{"formula": "cubic Ir3Ge7", "sg": "Im-3m, cubic", "xc": "DFT-r2SCAN", "isobaric heat capacity at room temperature [J/(mol K)]": 240, "specific heat (300 K) [J g⁻¹ K⁻¹]": 0.221, "electronic contribution to the heat capacity [J/(mol K)]": 1}
{"formula": "CrB-type ScSi", "xc": "DFT-r2SCAN", "isobaric heat capacity at room temperature [J/(mol K)]": 45.2, "specific heat (300 K) [J g⁻¹ K⁻¹]": 0.618, "electronic contribution to the heat capacity [J/(mol K)]": 0.6}
{"formula": "TiGe2", "sg": "P6222", "xc": "DFT-r2SCAN", "isobaric heat capacity at room temperature [J/(mol K)]": 72.3, "specific heat (300 K) [J g⁻¹ K⁻¹]": 0.374, "electronic contribution to the heat capacity [J/(mol K)]": 0.9}